NbPt3 (space group P4/mmm)
functional: PBEsol+DMFT
electronic heat capacity coefficient γ: 7.836 mJ/(mol K²)

YMgIn (space group P-62m)
functional: DFT-r2SCAN
isochoric heat capacity (50 K): 26.4 J/(mol K)
isochoric heat capacity (100 K): 51.9 J/(mol K)
isochoric heat capacity (200 K): 67.5 J/(mol K)
isochoric heat capacity (298 K): 71.4 J/(mol K)
isochoric heat capacity (600 K): 73.8 J/(mol K)
isochoric heat capacity (1000 K): 74.4 J/(mol K)